Calculated properties

AgZnGaTe3 (Cm) by r²SCAN+rVV10 shifted to the HSE06 gap -> refractive index at long wavelengths 2.97, electronic permittivity 8.79, refractive index at 589 nm 3.33, birefringence at long wavelengths 0.045, birefringence at 589 nm 0.510, onset of direct absorption at 1 per μm 1.20 eV
Mg2HgZnSe4 (I-42m) by r²SCAN+SOC -> undoped Seebeck coefficient with scattering by density of states (900 K) -856 μV/K
Sr2LuBiO6 (P21/c), (010) surface plane, 11.9 Å thick film by HSE12s+SOC (remark: doubtful: it includes the strain energy of another functional's geometry) -> surface energy 1.23 J/m²
Sr2NiIrO6 (P21/c) by r²SCAN+U -> mean Bader charge (Sr) 1.64 e, mean Bader charge (Ni) 1.41 e, mean Bader charge (Ir) 2.24 e, mean Bader charge (O) -1.15 e
AgMnSnS4 (Imma) by DFT (r2SCAN) -> field gradient Vzz (Ag) 1.20 ×10²¹ V/m², field gradient's asymmetry (Ag) 0.69, field gradient Vzz (Mn) -0.85 ×10²¹ V/m², field gradient's asymmetry (Mn) 0.31, quadrupole coupling size (Mn) 6.82 MHz, highest NQR line (Mn) 2.01 MHz
samarium orthoborate (P-1), at T = 600 K by DFT (r2SCAN) -> frequency below which heat is carried in 100 nm grains (50%) 65 cm-1, frequency below which heat is carried in 100 nm grains (90%) 243 cm-1
BaGaF5 (P212121), electrons by HSE06+SOC -> Seebeck coefficient at 600 K (doping 1e+18 per cm³) -509 μV/K, Seebeck coefficient at 600 K (doping 1e+19 per cm³) -313 μV/K, Seebeck coefficient at 600 K (doping 1e+20 per cm³) -136 μV/K
stannic selenide (Fd-3m) by r²SCAN+rVV10 and r²SCAN -> electron Frohlich coupling 0.750, electron polaron binding 18 meV, electron polaron mass 0.39 m_e, hole Frohlich coupling 1.15, hole polaron binding 28 meV, hole polaron mass 0.82 m_e